First-principles data

Task: estimate the r²SCAN result for ordered Ba0.05Ca0.95 in P4/mmm, No. 123.
Answer: elastic stiffness C11 21.6 GPa, elastic stiffness C12 14.4 GPa, elastic stiffness C13 14.9 GPa, elastic stiffness C33 21.2 GPa, elastic stiffness C44 15.2 GPa and elastic stiffness C66 15.2 GPa

Task: estimate the r²SCAN result for Ba3As2O6 in P-1, No. 2.
Answer: elastic stiffness C11 90.1 GPa, elastic stiffness C12 33.6 GPa, elastic stiffness C13 41.9 GPa, elastic stiffness C22 84.0 GPa, elastic stiffness C23 41.0 GPa and elastic stiffness C33 68.0 GPa

Q: What does r²SCAN give for InCuY in P-62m, No. 189?
A: The elastic stiffness C11 is 144 GPa, the elastic stiffness C12 is 41.6 GPa, the elastic stiffness C13 is 67.3 GPa, the elastic stiffness C33 is 109 GPa and the elastic stiffness C44 is 67.8 GPa.

Task: estimate the r2SCAN+U result for V5CaO7 in P21/c, No. 14.
Answer: elastic stiffness C44 73.8 GPa, elastic stiffness C55 86.0 GPa, elastic stiffness C66 80.9 GPa, elastic stiffness C15 -32.9 GPa, elastic stiffness C25 29.4 GPa and elastic stiffness C35 11.3 GPa

Q: What does r²SCAN give for Pt4Mg4La3 in Immm, No. 71?
A: The elastic stiffness C44 is 17.4 GPa, the elastic stiffness C55 is 16.8 GPa and the elastic stiffness C66 is 44.7 GPa.

Q: What does r²SCAN give for Pt3VTa2 in Pmma, No. 51?
A: The elastic stiffness C44 is 93.4 GPa, the elastic stiffness C55 is 122 GPa and the elastic stiffness C66 is 91.4 GPa.

Q: What does r²SCAN give for Al4PdIrY2 in Amm2, No. 38?
A: The elastic stiffness C44 is 37.4 GPa, the elastic stiffness C55 is 57.5 GPa and the elastic stiffness C66 is 90.2 GPa.

Task: estimate the r2SCAN+rVV10 result for Al2Ba2S5 in C2/c, No. 15.
Answer: elastic stiffness C46 4.4 GPa